DFT results

Calculations on KBrCl2 (R-3m) (+4.5% shear deformation between [1-100] and [0001]) with PBEsol yield a lowest Γ-point phonon frequency excluding acoustic modes (imaginary reported as negative) of 77.15 cm-1, an average ε∞ of 2.626 and a directionally averaged long-wavelength refractive index of 1.621. With PET-OMat-S (machine-learned potential), we obtain for Zn5NiO6 (C2/m) a lowest Γ-point phonon frequency excluding acoustic modes (imaginary reported as negative) of 124.3 cm-1. With PET-OMat-S (machine-learned potential), we obtain for Sc3CoCu2 (P4/mmm) a lowest Γ-point phonon frequency excluding acoustic modes (imaginary reported as negative) of 91.64 cm-1. With MACE-MPA-0 (machine-learned potential), we obtain for MnNiCu2 (I-4m2) a lowest Γ-point phonon frequency excluding acoustic modes (imaginary reported as negative) of 157.8 cm-1. Calculations on La3RuZn2 (P4/mmm) with r2SCAN yield a lowest Γ-point phonon frequency excluding acoustic modes (imaginary reported as negative) of 40.58 cm-1. With PET-OMat-S (machine-learned potential), we obtain for Be2Zn3S2Se3 (R3m) a lowest Γ-point phonon frequency excluding acoustic modes (imaginary reported as negative) of 43.45 cm-1. With PBEsol, we obtain for MoNiGa (I4mm) (fixed TaNiGa cell) a lowest Γ-point phonon frequency excluding acoustic modes (imaginary reported as negative) of 143.5 cm-1. With r2SCAN, we obtain for Sr3GaPO3 (P6_3/mmc) a lowest Γ-point phonon frequency excluding acoustic modes (imaginary reported as negative) of -158.5 cm-1. Calculations on TiZrTaS6 (P3m1) with rVV10 yield a lowest Γ-point phonon frequency excluding acoustic modes (imaginary reported as negative) of 25.02 cm-1. With MACE-MPA-0 (machine-learned potential), we obtain for KB3S5 (P1) (ε_[010] = +2.4%, uniaxial) a lowest Γ-point phonon frequency excluding acoustic modes (imaginary reported as negative) of 64.21 cm-1. With HSE06, we obtain for SrYZn (I4/mmm) a lowest Γ-point phonon frequency excluding acoustic modes (imaginary reported as negative) of 58.47 cm-1. Calculations on LiCuAl2S4 (I-4) with PBEsol yield a lowest Γ-point phonon frequency excluding acoustic modes (imaginary reported as negative) of 95.76 cm-1, an average ε∞ of 5.584, a directionally averaged long-wavelength refractive index of 2.363 and a ne − no of -0.026. With SevenNet-l3i5 (machine-learned potential), we obtain for CoPt2Ni (P2/m) ((001)-plane biaxial strain: +1.2%) a lowest Γ-point phonon frequency excluding acoustic modes (imaginary reported as negative) of 41.82 cm-1. Calculations on AgLi4NBr2 (R-3m) (fixed NaLi4NBr2 cell) with HSE06 yield a lowest Γ-point phonon frequency excluding acoustic modes (imaginary reported as negative) of 48.70 cm-1. With PET-OMat-S (machine-learned potential), we obtain for ordered NiS0.5Te0.5 (P-4m2) (fixed Cu2STe cell) a lowest Γ-point phonon frequency excluding acoustic modes (imaginary reported as negative) of 97.86 cm-1. Calculations on LaInSe2 (P2_1) with PBEsol (remark: doubtful: it relaxed to a cell whose proportions differ from the given one's by over 8%) yield a lowest Γ-point phonon frequency excluding acoustic modes (imaginary reported as negative) of 27.60 cm-1. With PBEsol, we obtain for TiVS3 (P21/m) a lowest Γ-point phonon frequency excluding acoustic modes (imaginary reported as negative) of 146.6 cm-1. With HSE06, we obtain for YRhGe3 (I4mm) a lowest Γ-point phonon frequency excluding acoustic modes (imaginary reported as negative) of 93.34 cm-1. Calculations on MgHfIrAl (F-43m) with PBEsol yield a lowest Γ-point phonon frequency excluding acoustic modes (imaginary reported as negative) of 138.0 cm-1. Calculations on TiTaGe (I4/mmm) with PBEsol yield a lowest Γ-point phonon frequency excluding acoustic modes (imaginary reported as negative) of 116.0 cm-1. With MACE-MPA-0 (machine-learned potential), we obtain for NbZr2SiC4 (P3m1) a lowest Γ-point phonon frequency excluding acoustic modes (imaginary reported as negative) of 62.33 cm-1. Calculations on TaNbMn (Imma) with HISS (remark: doubtful: the cell isn't fully relaxed) yield a lowest Γ-point phonon frequency excluding acoustic modes (imaginary reported as negative) of 100.0 cm-1. With r2SCAN, we obtain for LaCuSnS3 (P2_1/m) (remark: doubtful: it relaxed to a cell whose proportions differ from the given one's by over 8%) a lowest Γ-point phonon frequency excluding acoustic modes (imaginary reported as negative) of 48.72 cm-1, an average ε∞ of 7.299 and a directionally averaged long-wavelength refractive index of 2.702. Calculations on Te2Se (P63mc) with HSE06+D3 yield a lowest Γ-point phonon frequency excluding acoustic modes (imaginary reported as negative) of 15.75 cm-1. With r2SCAN, we obtain for MgSc2O4 (Cmcm) a lowest Γ-point phonon frequency excluding acoustic modes (imaginary reported as negative) of -43.10 cm-1, an average ε∞ of 4.160 and a directionally averaged long-wavelength refractive index of 2.040. With PBEsol, we obtain for CsHO (Cmc21) (+3% biaxial strain in the (001) plane, other dimensions held) a lowest Γ-point phonon frequency excluding acoustic modes (imaginary reported as negative) of 50.38 cm-1, an average ε∞ of 3.011 and a directionally averaged long-wavelength refractive index of 1.735. With PET-OMat-S (machine-learned potential), we obtain for ordered In0.6Ga0.4P (R3m) a lowest Γ-point phonon frequency excluding acoustic modes (imaginary reported as negative) of 41.12 cm-1, an orientation-averaged phonon thermal conductivity at 300 K of 30.80 W/(m·K), a κ_lat ⊥ c at 300 K of 33.29 W/(m·K) and a mean phonon thermal conductivity κph at 300 K, excluding phonon-isotope scattering of 31.30 W/(m·K). With PBEsol, we obtain for BaMgAg (P-6m2) a lowest Γ-point phonon frequency excluding acoustic modes (imaginary reported as negative) of 68.52 cm-1. With HSE06, we obtain for BiInO3 (Pna2_1) a lowest Γ-point phonon frequency excluding acoustic modes (imaginary reported as negative) of 37.40 cm-1. With PET-OMAD-S (machine-learned potential), we obtain for Ir2Rh2Cu (Cm) a lowest Γ-point phonon frequency excluding acoustic modes (imaginary reported as negative) of 148.5 cm-1. With r2SCAN, we obtain for KCaIrH6 (F-43m) a lowest Γ-point phonon frequency excluding acoustic modes (imaginary reported as negative) of 128.0 cm-1, an average ε∞ of 3.484, a directionally averaged long-wavelength refractive index of 1.867 and a ne − no of 0.000. Calculations on PdSe2F (C2221) (+3% uniaxial strain along [100], other dimensions held) with MACE-MPA-0 (machine-learned potential) yield a lowest Γ-point phonon frequency excluding acoustic modes (imaginary reported as negative) of 45.02 cm-1.